Simulation summary

Crystal & Space group & Functional & Result \\
\hline
HfPd$_{2}$Au$_{4}$ & C2/m, no. 12 & DFT (r2SCAN) & DOS at E$_{F}$ with SOC 0.40 per eV per atom \\
NaNiPu2S4 & Cmcm & DFT (r2SCAN) & DOS at E$_{F}$ with SOC 0.85 per eV per atom \\
V$_{2}$WRu & P4/mmm, no. 123 & DFT (r2SCAN) & DOS at E$_{F}$ with SOC 0.42 per eV per atom; atomisation energy per atom including spin-orbit effects 6.00 eV per atom \\
CuAu$_{12}$Zn$_{7}$ & R$\bar{3}$, no. 148 & DFT (r2SCAN) & DOS at E$_{F}$ with SOC 0.25 per eV per atom \\
UPS & P4/nmm, no. 129 & DFT (r2SCAN) & DOS at E$_{F}$ with SOC 0.60 per eV per atom \\
LaTl$_{2}$Sn & P4/mmm, no. 123 & DFT (r2SCAN) & DOS at E$_{F}$ with SOC 0.70 per eV per atom \\
InHfTe$_{2}$ & R3m, no. 160 & r2SCAN+rVV10 & DOS at E$_{F}$ with SOC 0.44 per eV per atom \\
TiBi$_{2}$ & Fddd, no. 70 & DFT (r2SCAN) & DOS at E$_{F}$ with SOC 0.43 per eV per atom \\
Sc$_{6}$SbAs$_{5}$ & C2/m, no. 12 & DFT (r2SCAN) & DOS at E$_{F}$ with SOC 0.12 per eV per atom \\
Ag$_{6}$Au & R$\bar{3}$m, no. 166 & DFT (r2SCAN) & DOS at E$_{F}$ with SOC 0.26 per eV per atom \\
La2Pt3AuGa4 & P-4m2 & DFT (r2SCAN) & DOS at E$_{F}$ with SOC 0.62 per eV per atom \\
KEuZnTe$_{3}$ & Cmcm, no. 63 & r2SCAN+rVV10 & DOS at E$_{F}$ with SOC 0.60 per eV per atom \\
LaIrPtSi$_{2}$ & P4/nmm, no. 129 & DFT (r2SCAN) & DOS at E$_{F}$ with SOC 0.30 per eV per atom; atomisation energy per atom including spin-orbit effects 6.12 eV per atom \\
Ti$_{3}$Ta$_{3}$Pt$_{2}$ & R32, no. 155 & DFT (r2SCAN) & DOS at E$_{F}$ with SOC 0.49 per eV per atom; atomisation energy per atom including spin-orbit effects 6.48 eV per atom \\
Ba$_{2}$AlSn$_{2}$ & C2/m, no. 12 & DFT (r2SCAN) & DOS at E$_{F}$ with SOC 0.46 per eV per atom \\
Co$_{2}$Ni$_{5}$Pt$_{2}$ & C2/m, no. 12 & DFT (r2SCAN) & DOS at E$_{F}$ with SOC 0.94 per eV per atom; atomisation energy per atom including spin-orbit effects 4.76 eV per atom \\